Calculated properties

Formula, Space group, Functional, Remark, Specific surface energy [J m⁻²]
triclinic RbHf4Ta2N9(001) surface, P-1, r²SCAN, may be polar, 0.7